Calculated properties

HSE06 hybrid DFT run on kesterite ZnAg2GeS4, vacant S site (Va_S) finished: transition level above valence band (+2/0) = 0.66 eV, transition level below conduction band (+2/0) = 1.49 eV
r2SCAN+rVV10 run on HfZrTiPdNi3As4 in P1 finished: theoretical gap between filled and empty levels = 0.000 eV
optB88-vdW run on ZrHf2SeTe5 in P3m1, under an applied pressure of 2 GPa finished: volume = 29 Å³/atom
r2SCAN meta-GGA run on PdTcAs6 in Pn-3 finished: mean linear thermal expansion at 300 K in the full quasi-harmonic approximation by r2SCAN = 8.2 10⁻⁶/K, share of the positive part of the expansion at 300 K that modes with a negative Grüneisen parameter cancel, by r2SCAN = 3 %
HSE06+SOC run on Aurivillius-phase Ti3Bi2La2O12, p-type conduction finished: highest power factor over relaxation time (300 K) = 21 ×10¹⁰ W/(m K² s), highest power factor over relaxation time (600 K) = 48 ×10¹⁰ W/(m K² s), highest power factor over relaxation time (900 K) = 61 ×10¹⁰ W/(m K² s)
r2SCAN+U+rVV10 run on CrKCs2Br6 in Fm-3m finished: magnetic moment = 0.0 μB/atom
r2SCAN meta-GGA run on Ta14Cu3S24 in P1 finished: plasma frequency = 1.42 eV, rms Fermi velocity = 2.39 ×10⁵ m/s, resistivity times mean free path = 64.1 ×10⁻¹⁶ Ω m², lowest plasma frequency = 1.23 eV, highest plasma frequency = 1.68 eV, resistivity times mean free path along best axis = 46.2 ×10⁻¹⁶ Ω m²
r2SCAN+rVV10 run on In2Ag2SiSe6 in Cc finished: nearest neighbours (Si–Se) = 2.25 Å, nearest neighbours (In–Se) = 2.61 Å, nearest neighbours (Ag–Se) = 2.64 Å
r2SCAN meta-GGA run on CdSiP2 chalcopyrite finished: volume = 21 Å³/atom
r2SCAN+U run on FeGdO3 in Pnma, 600 K finished: lattice thermal conductivity within one 100 nm grain (a) = 2.3 W/(m K), lattice thermal conductivity within one 100 nm grain (b) = 2.5 W/(m K), lattice thermal conductivity within one 100 nm grain (c) = 2.4 W/(m K)
r2SCAN meta-GGA run on Cu7Mn in Fm-3m finished: mean linear thermal expansion at 300 K = 15.5 ppm/K, mean linear thermal expansion from 300 to 1000 K = 16.2 ppm/K, fully quasi harmonic thermal expansion at 300 K = 17.0 ppm/K, mean Gruneisen parameter at 300 K = 2.04, thermal pressure at 300 K = 6.7 MPa/K, zero point swelling = 0.60 % of volume
PET-MAD-S 1.6+D3(BJ) (machine-learned potential) run on HfSe2 in R-3m finished: shear modulus (Hill average) = 19.69 GPa, Young's modulus (Hill average) = 49.45 GPa, elastic constant C11 = 116.5 GPa, elastic constant C12 = 23.60 GPa, elastic constant C13 = 8.92 GPa, elastic constant C33 = 37.33 GPa
MS-B86bl run on Al2Pt4LaMg in R-3m, neutral Pt interstitial (Pt_i), supercell size: 32 atoms finished: density of states within about 0.4 eV of the Fermi level = 0.381 states/eV per atom
r2SCAN with HSE06 band edges run on CdGeN2 in I-42d, In incorporated on the Cd sublattice (In_Cd), atomic chemical potentials pinned by the products of host decomposition finished: formation energy with Fermi level at valence band top (charge +1) = -2.08 eV, formation energy with Fermi level at valence band top (charge 0) = -0.07 eV
MS-B86bl run on Pt4Rh4Mo(100) in I4/mmm, t_film = 12.2 Å finished: density of states within about 0.2 eV of the Fermi level = 1.158 states/eV per atom
r2SCAN+rVV10 run on Ba3YTe4 in Cmmm finished: states at Fermi level with spin-orbit coupling = 0.31 per eV per atom
HSE06 hybrid DFT run on HfNiTeO6 in P-31c finished: sizes of the largest moments within atomic spheres (Ni) = 1.77 μB
r2SCAN+D3(BJ) run on SnCu2MgTe4 in P-42m finished: formation energy = -0.3 eV/atom
GGA-PBEsol run on SrCaLa2CoTe2O12 in R3 finished: formation energy = -2.2 eV/atom
r2SCAN meta-GGA run on PrAl3(BO3)4 in C2/c, (11-1) surface, ending in 2 O over O, Al, O and B3O2, from the bulk band edges (remark: 4f levels left out) finished: surface electron affinity = 1.9 eV
r2SCAN meta-GGA run on Bi5Cu4S10 in C2/m finished: reflectance (450 nm) = 43 %, reflectance (550 nm) = 40 %, reflectance (633 nm) = 39 %, reflectance (650 nm) = 38 %
r2SCAN meta-GGA run on Ca2Rh2Sn in Immm finished: field gradient Vzz (Ca) = -2.73 ×10²¹ V/m², field gradient's asymmetry (Ca) = 0.46, quadrupole coupling size (Ca) = 2.69 MHz, highest NQR line (Ca) = 0.564 MHz, field gradient Vzz (Rh) = -9.48 ×10²¹ V/m², field gradient's asymmetry (Rh) = 0.24
r2SCAN+rVV10 run on TaBaSbS6 in P312 finished: quadrupole coupling size (Ta) = 375 MHz, highest NQR line (Ta) = 80.4 MHz, field gradient Vzz (Sb) = -1.60 ×10²¹ V/m², field gradient's asymmetry (Sb) = 0.00, quadrupole coupling size (Sb) = 21.0 MHz, highest NQR line (Sb) = 6.29 MHz
GW (G0W0 from r2SCAN) run on InSiTe3, 2D slab, ε_biax = -3% in plane finished: theoretical smallest direct gap = 1.963 eV
r2SCAN+rVV10 run on a-Si-Sr-O (cation ratio Si:Sr = 92:8) (remark: a learned potential made the glass) finished: density = 2.41 g/cm³
r2SCAN+rVV10 run on Rb5GeP3 in Pnma finished: field gradient Vzz (Ge) = 15.3 ×10²¹ V/m², field gradient's asymmetry (Ge) = 0.06, quadrupole coupling size (Ge) = 72.6 MHz, highest NQR line (Ge) = 12.1 MHz
HSE06+SOC run on antiferroelectric NaCN in Pmmn, holes finished: Seebeck coefficient at 600 K (doping 1e+18 per cm³) = 767 μV/K, Seebeck coefficient at 600 K (doping 1e+19 per cm³) = 568 μV/K, Seebeck coefficient at 600 K (doping 1e+20 per cm³) = 371 μV/K, Seebeck coefficient at 600 K (doping 1e+21 per cm³) = 181 μV/K
r2SCAN meta-GGA run on Ir5Zr4Mg in P4/mmm finished: theoretical band gap with spin-orbit coupling = 0.00 eV
r2SCAN meta-GGA run on Hf2GeN in P63/mmc finished: resistivity times mean free path along worst axis = 26.0 ×10⁻¹⁶ Ω m²
DFT-LDA run on GeS2 in I-42d, +3% (001) biaxial strain, out-of-plane dimension fixed (remark: doubtful: it relaxed to a cell whose proportions differ from the given one's by over 8%) finished: theoretical smallest direct gap = 2.647 eV
HSE06+SOC run on Au3P11 in Cm, p-type conduction finished: highest power factor over relaxation time (300 K) = 2.6 ×10¹⁰ W/(m K² s), highest power factor over relaxation time (600 K) = 9.6 ×10¹⁰ W/(m K² s), highest power factor over relaxation time (900 K) = 21 ×10¹⁰ W/(m K² s)
r2SCAN meta-GGA run on FeSi-type AlPt(111), Al-terminated, with 3 Pt beneath finished: work function = 4.7 eV